Calculated properties

[DFT (r2SCAN)] MgHf3Co8 [P3m1]: net moment = 10.09 μB/formula unit
[r²SCAN+rVV10] Rb3KNp2Te6 [C2/m]: net moment = 0.00 μB/formula unit
[DFT-PBE] Y6FeCo2Ni15 [R3m] (remark: another spin order may be lower): net moment = 6.67 μB/formula unit
[hybrid DFT (HSE06)] AgMg2InS4 [Pmn21]: net moment = 0.00 μB/formula unit
[DFT-PBE] infinite-layer CaFeO2 [P4/mmm] (remark: other calculations of this phase find no net moment): net moment = 3.15 μB/formula unit
[r²SCAN+rVV10] Sc2TcNi [Fm-3m]: net moment = 0.00 μB/formula unit
[DFT (r2SCAN)] LaYCo2Si2 [P4mm]: net moment = 0.00 μB/formula unit
[DFT (LDA)] MgVI4 [P2/m] (remark: another spin order may be lower): net moment = 3.0 μB/formula unit